{"formula": "ZnInAlS₄", "sg": "I-4", "xc": "r2SCAN meta-GGA", "cell volume V (Z = 2) [Å³]": 318.0, "volume per atom [Å³]": 22.72}
{"formula": "CsCl-type CaPd", "sg": "Pm-3m", "xc": "DFT (PBEsol)", "cell volume V (Z = 1) [Å³]": 41.88}
{"formula": "Zr₂B", "sg": "R-3m", "xc": "MACE-MPA-0 (machine-learned potential)", "cell volume V (hexagonal axes) [Å³]": 307.5, "number of formula units Z": 6}
{"formula": "SrMgCu₁₀", "sg": "Pmmm", "xc": "r2SCAN meta-GGA", "cell volume V [Å³]": 175.0, "number of formula units Z": 1}